Computed values

HfTaN (P4/nmm) by r²SCAN -> unit-cell volume 84.45 Å³, number of formula units Z 2
TiCo2PdSi5 (P3m1) by r²SCAN -> unit-cell volume 126.4 Å³, number of formula units Z 1
WRu2Al6 (Fmmm) by MS0 -> unit-cell volume 513.8 Å³, number of atoms in the cell 36, volume per atom 14.27 Å³
GeSi3O8 (P3) by r²SCAN -> unit-cell volume 192.9 Å³, number of formula units Z 1
MgZnTi2O6 (R3) by rigid-ion Morse (force field) -> unit-cell volume (hexagonal axes) 313.9 Å³, number of formula units Z 3
Ni4AlSi (Pmc21) by r²SCAN -> unit-cell volume 130.7 Å³, number of atoms in the cell 12
Gd2LuH3S3 (P-6m2) by r²SCAN -> unit-cell volume 136.3 Å³, number of atoms in the cell 9
Cs2KZrOCl5 (I4mm) by r2SCAN+rVV10 -> unit-cell volume 599.9 Å³, number of formula units Z 2
La2Rh4NiPdB2 (I4/mmm) by r²SCAN -> unit-cell volume 305.8 Å³, number of formula units Z 2
Co3Si (Pmmn) by r²SCAN -> unit-cell volume 84.32 Å³, number of atoms in the cell 8
BaSr2CdTe4 (Cmmm) by PBEsol -> unit-cell volume 562.8 Å³, number of formula units Z 2
La4Co3RuO12 (P-1) by r2SCAN+U -> unit-cell volume 242.8 Å³, number of atoms in the cell 20